Computed values

According to r2SCAN+rVV10, Pb2ThF8 (C2/m) has an energy above hull of 38 meV/atom, a cohesive energy of 5.24 eV/atom, a density of 8.27 g/cm³ and a formation energy with spin-orbit coupling of -3.386 eV/atom.
According to PBEsol, Ge3HfO8 (P2/m) has an elastic Debye temperature of 637.2 K.
According to r2SCAN with HSE06 band edges, Vac<sub>Zr</sub> in tetragonal Hf<sub>2</sub>ZrPt<sub>4</sub>Sb<sub>4</sub> (#121) (at the allowed chemical potentials that minimize its formation energy) (remark: further charges may be stable) has a formation energy with Fermi level at valence band top (charge -1) of 4.08 eV, a formation energy with Fermi level at valence band top (charge -3) of 5.18 eV and a formation energy with Fermi level at valence band top (charge -4) of 5.95 eV.
According to r2SCAN, orthorhombic Y<sub>2</sub>MnS<sub>4</sub> (#36) has a nearest neighbours (Mn–S) of 2.53 Å and a nearest neighbours (Y–S) of 2.70 Å.
According to r2SCAN, Co4Al13 (C2/m) has an elastic constant (C46) of 3.1 GPa.
At the r2SCAN level, slawsonite (strontium aluminosilicate) shows an electron mass (at 7° from the normal to the ab plane) of 0.46 m_e and an electron mass (across that direction) of 0.48 m_e.
At the r2SCAN level, tetragonal CoAl<sub>5</sub> (#140) shows a permittivity at 633 nm (ε1) of 8.8 and a permittivity at 633 nm (ε2) of 33.
According to r2SCAN+rVV10, Pd<sub>Te</sub><sup>0</sup> (next to 3 Pd) in trigonal ZrPdTe<sub>4</sub> (#164) (24-atom supercell, elemental reference states) has a formation energy of 1.35 eV.
According to r2SCAN+rVV10, Ba(OH)2·H2O (Pmc21) has a rms displacement along one axis at 0 K (Ba) of 0.039 Å, a rms displacement along one axis at 0 K (O) of 0.074 Å and a rms displacement along one axis at 0 K (H) of 0.141 Å.
According to PBEsol, orthorhombic MgPb<sub>2</sub>Zn<sub>3</sub>Te<sub>6</sub> (#25) has a lowest optical phonon at the zone centre (negative if imaginary) of -26.29 cm⁻¹.
According to r2SCAN, orthorhombic MnCo<sub>4</sub>Cd<sub>2</sub>In (#47) (remark: doubtful) has a formation energy of 0.23 eV per atom.
At the r2SCAN+rVV10 with HSE06 band edges level, Te<sub>Cd</sub> in cubic ordered CdTe<sub>0.875</sub>Se<sub>0.125</sub> (#216) (16e site (0.62, 0.62, 0.62)) (remark: further charges may be stable) shows a unpaired electrons (charge +2) of 0.00, a unpaired electrons (charge +1) of 1 and a unpaired electrons (charge 0) of 0.00.
According to r2SCAN+rVV10, orthorhombic AuTeO<sub>4</sub> (#65) has a field gradient Vzz (Te) of 8.47 ×10²¹ V/m².
According to r2SCAN+D3(BJ), orthorhombic Ba<sub>3</sub>SeTe<sub>2</sub> (#71) has a mean electronic relative permittivity of 5.153 and a long-wavelength refractive index (mean over directions) of 2.270.
According to r2SCAN, trigonal Zn<sub>3</sub>SSe<sub>2</sub> (#156) (remark: without LO-TO splitting) has a highest zone-center phonon frequency of 331 cm⁻¹.
At the GAM level, In2CN2O2 (P63/mmc) shows a volume of 13.2 Å³ per atom.
At the r2SCAN+rVV10 level, the (010) surface of GaTeI (Pnma) shows a surface energy of 0.13 J/m².
According to r2SCAN+rVV10, the Y (0001)/YF<sub>3</sub> (010) interface (remark: this method failed a lab check: a work of adhesion's change between two substrates) has a work of separation of 0.900 J/m², a work of adhesion (at most twice the metal's surface energy) of 0.898 J/m² and a contact angle of 105 degrees.
According to r2SCAN+U, monoclinic CoW(PO<sub>4</sub>)<sub>2</sub> (#11) has an electron mass (along b) of 1.1 m_e and an electron mass (along a) of 8.5 m_e.
According to r2SCAN+rVV10 and r2SCAN, tetragonal Ca<sub>5</sub>Bi<sub>3</sub>F (#140) has an electron Frohlich coupling of 0.459, an electron polaron binding of 9.3 meV, an electron polaron mass of 0.15 m_e, a hole Frohlich coupling of 0.652, a hole polaron binding of 13 meV and a hole polaron mass of 0.30 m_e.
At the HSE06 with spin–orbit coupling level, holes in MgS2 (Pa-3) shows a Seebeck coefficient at 900 K (doping 1e+18 per cm³) of 763 μV/K, a Seebeck coefficient at 900 K (doping 1e+19 per cm³) of 564 μV/K, a Seebeck coefficient at 900 K (doping 1e+20 per cm³) of 366 μV/K and a Seebeck coefficient at 900 K (doping 1e+21 per cm³) of 173 μV/K.
At the PBEsol+SOC level, cubic Li<sub>3</sub>Tl (#225) (biaxial ε<sub>∥</sub> = +1%, (111) plane) shows a density of states within about 0.2 eV of the Fermi level of 0.397 states/eV per atom and a mean Fermi velocity of 7.845 10⁵ m/s.
At the PBEsol level, Mn<sub>Co</sub> (site 3 of 3) in orthorhombic IrCo<sub>6</sub>Pt (#47) (1/24 substitution) shows a density of states within about 0.4 eV of the Fermi level of 1.351 states/eV per atom, a spin polarisation near the Fermi level of -26.75 %, a net spin moment of the cell of 39.88 μB and a largest spin moment on one atom of 2.173 μB.
According to r2SCAN, the Mössbauer signal from 99Ru nuclei in cubic Ta<sub>15</sub>Ru (#221) has an isomer shift against Ru metal (Ru) of -0.01 mm/s and a quadrupole coupling (Ru) of 0.00 mm/s.
At the PBEsol level, a cubic MnRhCoZn(110) slab (#216) (film thickness 4.1 Å) shows a surface energy of 2.14 J/m².
According to r2SCAN, tetragonal Ti<sub>2</sub>IrPd<sub>2</sub>PtAl<sub>2</sub> (#115) (remark: metallic, and in good metals electrons carry most of the heat) has a bulk over shear modulus of 8.31, a longitudinal sound speed of 4.69 km/s, a transverse sound speed of 1.51 km/s, a mean sound speed of 1.72 km/s, a Debye temperature of 208 K and a minimum lattice thermal conductivity of 0.71 W/(m K).
At the rVV10 level, tetragonal Nb<sub>3</sub>S<sub>2</sub> (#139) shows an elastic constant C33 of 53.24 GPa, an elastic constant C44 of 23.90 GPa and a Poisson's ratio (Hill average) of 0.223.
According to PET-OMAD-S (machine-learned potential), rhombohedral Ag<sub>3</sub>SbTe<sub>3</sub> (#161) has a lowest optical phonon at the zone centre (negative if imaginary) of 19.62 cm⁻¹.
According to r2SCAN, tetragonal Y<sub>3</sub>Ru<sub>2</sub>Cu (#123) has a wavelength (dip in reflectance) of 390 nm and a reflectance (dip in reflectance) of 37 %.
According to r2SCAN, tetragonal Cr<sub>5</sub>Re<sub>2</sub> (#139) has a volume of 12.3 Å³ per atom.
At the r2SCAN level, orthorhombic MoNi<sub>2</sub>B<sub>4</sub> (#71) shows a wavelength (dip in reflectance) of 560 nm and a reflectance (dip in reflectance) of 45 %.
At the r2SCAN level, Ti5CN4 (R-3m) shows a plasma energy of 6.5 eV, a root mean square Fermi speed of 0.64 ×10⁶ m/s, a coupling weighted logarithmic mean phonon energy of 36 meV, a coupling weighted root mean square phonon energy of 44 meV, a lambda times mean square phonon energy of 1300 meV² and a phonon energy below which half of lambda lies of 32 meV.